Computed values

compound; symmetry; system; expt.; method; result
Se₄TeZr; P2/m; -; -; r2SCAN+rVV10; "entropy of lattice vibrations at 50 K 36.6 J/(mol K); entropy of lattice vibrations at 100 K 96.6 J/(mol K); entropy of lattice vibrations at 200 K 184.2 J/(mol K); entropy of lattice vibrations at 298 K 240.6 J/(mol K); entropy of lattice vibrations at 600 K 343.2 J/(mol K); entropy of lattice vibrations at 1000 K 418.8 J/(mol K)"
As₅Co₅V₄; I4̄; -; -; r²SCAN; "isochoric molar heat capacity at 50 K 39 J/(mol K); isochoric molar heat capacity at 100 K 150 J/(mol K); isochoric molar heat capacity at 200 K 272 J/(mol K); isochoric molar heat capacity at 298 K 311 J/(mol K); isochoric molar heat capacity at 600 K 339 J/(mol K); isochoric molar heat capacity at 1000 K 346 J/(mol K)"
CPdTi₃; Cmcm; -; -; r²SCAN; "energy above hull (E_hull) 13 meV/atom; crystal binding energy relative to isolated atoms 5.84 eV/atom; D(E_F) 0.58 per eV per atom; unenhanced Sommerfeld coefficient γ 6.85 mJ/(mol K²); mass density 6.15 g/cm3"
SrIrRhB2; F222; 1 + 1 superlattice; -; PBEsol+DMFT; electronic specific heat coefficient C_el/T 2.435 mJ/(mol K²)
orthorhombic perovskite calcium titanium oxide (CaTiO3); -; -; standard entropy = 93.72 J/(mol K) (298 K); PBEsol, harmonic; "upper bound over lower bound of the lowest phononic bandgap from DFT-PBEsol (taken as 1 without a gap) 1.32; phonon zero-point energy (ZPE) with the PBEsol functional 62.9 meV/atom; phonon entropy at 298 K calculated with the PBEsol functional 96.5 J/(mol K)"
AgCo₄Sc; F4̄3m; -; -; r²SCAN; "energy above hull (E_hull) 72 meV/atom; crystal binding energy relative to isolated atoms 4.37 eV/atom; D(E_F) 0.74 per eV per atom; unenhanced Sommerfeld coefficient γ 10.44 mJ/(mol K²); mass density 8.04 g/cm3"
N₃Nb₂Sc₄Sn₃; C2/c; -; -; r²SCAN; "energy above hull (E_hull) 93 meV/atom; crystal binding energy relative to isolated atoms 5.61 eV/atom; D(E_F) 0.37 per eV per atom; unenhanced Sommerfeld coefficient γ 10.4 mJ/(mol K²); mass density 6.47 g/cm3; formation energy with SOC -1.185 eV/atom"
Au₁₂Pd₃V; P4/mmm; -; -; r²SCAN; "energy above hull (E_hull) 28 meV/atom; crystal binding energy relative to isolated atoms 3.70 eV/atom; D(E_F) 0.48 per eV per atom; unenhanced Sommerfeld coefficient γ 18.1 mJ/(mol K²); mass density 16.82 g/cm3; formation energy with SOC -0.087 eV/atom"
Mo4Cr3WMn4Al4; P-43m; -; -; PBEsol+DMFT; electronic specific heat coefficient C_el/T 110.99 mJ/(mol K²)
Co₅MoPt₆; Immm; under an applied pressure of 6 GPa; -; PBEsol+DMFT; electronic specific heat coefficient C_el/T 135.2 mJ/(mol K²)
C5A3 (Ca5Al6O14); Cmc2₁; -; -; r2SCAN, harmonic; "upper-to-lower edge frequency ratio of the lowest phonon band gap (r2SCAN, 1 if no gap) 1.07; r2SCAN zero-point vibrational energy 77.9 meV/atom; vibrational contribution to the entropy at 298 K using the r²SCAN functional 412 J/(mol K)"
AgAu₃Sn₂; Cmcm; -; -; r²SCAN; "energy above hull (E_hull) 51 meV/atom; crystal binding energy relative to isolated atoms 3.34 eV/atom; D(E_F) 0.34 per eV per atom; unenhanced Sommerfeld coefficient γ 4.80 mJ/(mol K²); mass density 11.77 g/cm3; formation energy with SOC -0.069 eV/atom"